Simulation summary

Formula; Space group; System; Functional; Mean atomic volume [Å3/atom]
Sb2SeSTe; Cc; -; r²SCAN; 33.6
Sc4Co4Ge7; I4/mmm; -; r²SCAN; 15.1
PtSi4C4Sn; P3m1; +1.5% biaxial strain in the (11-20) plane; PET-OMat-S (machine-learned potential); 13.3
PdCo₂Sn₄; R-3m; -; r²SCAN; 18.8
Na3AlGa2O6; C2/m; -; r²SCAN; 9.9
V₂B₂C; R-3m; -; r²SCAN; 8.3
NbInSn; Cmcm; -; GGA-PBEsol; 20.3
Cu₂ZnI₄; P-42m; -; MS-B86bl; 32.0
ZrAuZn; P-6m2; -; r²SCAN; 17.7
AgCrF₆; P-1; -; r2SCAN+U; 12.9
gamma TiAl; -; -; BEEF-vdW; 16.2
beta-InSe; P63/mmc; -; r2SCAN+rVV10; 29.6
Mn₄CuZnC₂; P-6m2; -; r²SCAN; 11.1
Zn₃BN₃; R32; -; r²SCAN; 11.6
Hf₂PtH₂; I4/mmm; -; HSE; 12.6
ordered Bi₂S₂.₅Te₀.₅; C2/m; -; r2SCAN+SOC; 32.1
LiTl₃Te₂; Ibam; -; r2SCAN+rVV10; 31.7
InGaZrSn₄O₁₃; C2/m; -; HSE; 12.5
CsRbGeBr4; I4mm; -2% biaxial strain in the (110) plane; GGA-PBEsol; 35.7
Nb2V6SiGe3; C2; -; MACE-MPA-0 (machine-learned potential); 14.7
Sc₆BTe₅; C2/m; -; r²SCAN; 24.1
NbMo; Pm-3m; no spin; r²SCAN; 16.7
Li3MnPtO6; C2; -; r²SCAN; 9.6
WPd₃; I4/mmm; -; PET-OMAD-S (machine-learned potential); 14.5
Cd₄HfGeO₈; C2/m; -; SevenNet-l3i5 (machine-learned potential); 14.0
Np2Pt2Bi; P4/mbm; -; r²SCAN; 23.8
K₂Co(C₂O₄)₂·6H₂O; P2₁/c; -; r2SCAN+U+rVV10; 10.0
SrLa2Au; P4mm; -; r²SCAN; 35.4
Pt₃Cu₄; R3m; -; r²SCAN; 13.4
Pd5Bi; C2/m; -; r²SCAN; 16.4
Ca3Hf2Ge; P21/m; -; r²SCAN; 30.2
MgBe₂; P6/mmm; -; r²SCAN; 12.6